First-principles data

Q: What does LDA give for Pt₃Si₇ (Im3̄m)?
A: The unit cell volume is 621.7 Å³, the number of formula units Z is 4 and the volume per atom is 15.54 Å³.

Task: estimate the PBEsol result for Li₂YZr₂N₄ (R3̄m).
Answer: unit cell volume (hexagonal axes, Z = 6) 608.0 Å³

Q: What does r2SCAN give for ZrCuSiP (P4/nmm)?
A: The unit cell volume (Z = 2) is 121.6 Å³ and the volume per atom is 15.20 Å³.

Task: estimate the rev-vdW-DF2 result for Sb₈S₉ (R3̄m).
Answer: unit cell volume (hexagonal axes, 51 atoms) 1280 Å³

Q: What does MACE-MPA-0 (machine-learned potential) give for HfZr₃O₈ (R3̄m)?
A: The unit cell volume (hexagonal axes) is 406.8 Å³ and the number of formula units Z is 3.

Q: What does r2SCAN-L give for CoF2 (P42/mnm)?
A: The unit cell volume (Z = 2) is 70.20 Å³.

Q: What does PBEsol give for ordered RbI₀.₂₅Cl₀.₇₅ (Pm3̄m)?
A: The unit cell volume (8 atoms) is 313.6 Å³ and the volume per atom is 39.21 Å³.

Task: estimate the r2SCAN+U result for WTcCl7 (C2/m).
Answer: unit cell volume (36 atoms) 942.5 Å³

Task: estimate the r2SCAN result for LaNi₂In₂ (P4/nmm).
Answer: unit cell volume 205.5 Å³, number of formula units Z 2 and volume per atom 20.55 Å³

Q: What does LDA give for InGa₄BP₆ (P3m1)?
A: The unit cell volume is 229.5 Å³ and the number of atoms in the cell is 12.

Task: estimate the TM result for Co2Pd2GeSi (P4mm).
Answer: unit cell volume 81.47 Å³, number of atoms in the cell 6 and volume per atom 13.58 Å³

Q: What does SevenNet-0 (machine-learned potential) give for Mg4ScRh5 (P4/mmm)?
A: The unit cell volume is 156.8 Å³ and the number of atoms in the cell is 10.